{"compound": "gold", "method": "WC", "volume of the conventional unit cell (4 atoms) [Å³]": 68.46}
{"compound": "Ir4AgRh2", "space_group": "Amm2", "method": "r²SCAN", "unit-cell volume (28 atoms) [Å³]": 405.0}
{"compound": "Al8P5Bi3", "space_group": "Pm, no. 6", "method": "HSE", "cell volume V (Z = 1) [Å³]": 385.8}
{"compound": "MgCd3O4", "space_group": "Cmmm, no. 65", "method": "SevenNet-l3i5 (machine-learned potential)", "unit cell volume [Å³]": 203.7, "number of formula units Z": 2}
{"compound": "ordered Mg0.5Cd0.5Te", "space_group": "P3m1, no. 156", "method": "SevenNet-l3i5 (machine-learned potential)", "unit cell volume (12 atoms) [Å³]": 426.2}
{"compound": "Ti5Mo4Ir", "space_group": "P4/mmm, no. 123", "method": "r2SCAN-L", "volume of the conventional unit cell (Z = 1) [Å³]": 156.3, "volume per atom [Å³]": 15.63}
{"compound": "TiV2O6", "space_group": "C2/m, no. 12", "method": "r2SCAN+U", "unit cell volume [Å³]": 837.4, "number of formula units Z": 8}
{"compound": "RbNa5As2", "space_group": "Immm", "method": "r2SCAN0", "unit cell volume [Å³]": 503.7, "number of atoms in the cell": 16}
{"compound": "Sr3LiAu2Sn3", "space_group": "R32, no. 155", "method": "r²SCAN", "volume of the conventional unit cell (hexagonal axes, Z = 3) [Å³]": 737.9}
{"compound": "Sc3Ru2Pt", "space_group": "P4/mmm, no. 123", "method": "SevenNet-0 (machine-learned potential)", "unit cell volume [Å³]": 102.1, "number of formula units Z": 1, "volume per atom [Å³]": 17.02}
{"compound": "bismuth telluride", "space_group": "P2_1/m, no. 11", "method": "r2SCAN+rVV10", "unit cell volume [Å³]": 366.7, "number of formula units Z": 2}
{"compound": "Sb2OSeTe", "space_group": "R3m, no. 160", "method": "PBE+D3(BJ)", "volume of the unit cell (hexagonal axes, Z = 3) [Å³]": 347.9}